DFT results

interface of Ge with ZnxMg1−xSe (x = 0.875) grown on Ge(110) | HSE06 + SOC | valence band discontinuity ΔEv (positive if higher in Ge): 1.65 eV | calculated bandgap of Ge: 0.716 eV | calculated bandgap of Zn0.875Mg0.125Se: 2.43 eV
InSnSe (R-3m, No. 166) | SevenNet-l3i5+D3(BJ) (machine-learned potential) | shear modulus (VRH average): 10.71 GPa | Young's modulus E in the Hill approximation: 28.88 GPa | elastic stiffness coefficient c11: 53.00 GPa | elastic stiffness coefficient c12: 29.64 GPa | elastic stiffness coefficient c13: 19.58 GPa | elastic stiffness coefficient c33: 45.36 GPa
Si2(CN2)N2 (Aea2, No. 41), V_Si | r2SCAN with HSE06 band edges | unpaired-electron count n_unp at a net charge of +2: 0.00 | unpaired-electron count n_unp at a net charge of +1: 1 | unpaired-electron count n_unp at a net charge of 0: 0.00 | unpaired-electron count n_unp at a net charge of -2: 0.00 | unpaired-electron count n_unp at a net charge of -3: 1 | unpaired-electron count n_unp at a net charge of -4: 0.00
film of Fd-3m PrMg2(111) on Pn-3m Cu2O(111) | r2SCAN+rVV10 | shortest nearest-neighbor distance across the interface: 2.26 Å | interface dipole (ID): -0.864 eV
AgNb3O8 (Ibam) | DFT (r2SCAN) | B/G: 3.71 | P-wave velocity VP: 6.48 km/s | sound velocity vT (shear mode): 2.89 km/s | average sound speed v_avg: 3.26 km/s | Debye temperature TD: 433 K | κL,min: 1.4 W m⁻¹ K⁻¹
HgPb26 (Fm-3m) | DFT (r2SCAN) | calculated band-gap energy: 0.00 eV
amorphous In0.76Zn0.24O1.38 | r2SCAN+rVV10 (remark: a learned potential made the glass) | gravimetric density: 6.646 g/cm^3 | elastic modulus: 109.149 GPa | average cation coordination number: 5.254 | average nearest-neighbor bond length: 2.128 Å | formation energy per atom: -1.731 eV atom⁻¹
HfRuNiSi2 (I-4m2, No. 119) | DFT (r2SCAN) | DOS within ~0.4 eV of EF: 0.428 states/eV per atom